DFT results

| Formula | Symmetry | Functional | Colour CIELAB (L*) | Colour CIELAB (a*) | Colour CIELAB (b*) | Colour CIELAB (C*) |
|---|---|---|---|---|---|---|
| Hf₃CSb | No. 63 | DFT-r2SCAN | 74 | 1 | 7 | 7 |
| Sc2ZrIr | Pnma | DFT-r2SCAN | 76 | 1 | 7 | 7 |
| MnCrN₂ (manganese chromium nitride) | No. 122 | DFT-r2SCAN | 76 | -3 | 3 | 4 |
| Au₄Si (gold silicide) | No. 229 | DFT-r2SCAN | 85 | 0.00 | -3 | 3 |
| Mg3Pd4As | R-3m | DFT-r2SCAN | 79 | 2 | 11 | 11 |
| La2YRh4As3 | P-4m2 | DFT-r2SCAN | 75 | -2 | 0.00 | 2 |
| intermetallic NiPtGa₆ | No. 12 | DFT-r2SCAN | 85 | -1 | 3 | 3 |
| intermetallic La₂Zn₇In | No. 115 | DFT-r2SCAN | 79 | -2 | 3 | 3 |
| intermetallic Ca₃NiPd | No. 11 | DFT-r2SCAN | 79 | 2 | 9 | 9 |
| ordered SrIn₂.₅Ga₁.₅ | No. 115 | DFT-r2SCAN | 82 | 1 | -4 | 5 |
| intermetallic CaMg₄Pd | No. 51 | DFT-r2SCAN | 89 | -3 | 0.00 | 3 |
| intermetallic Zr₆Ni₁₆Al₇ | No. 225 | DFT-r2SCAN | 81 | 2 | 2 | 3 |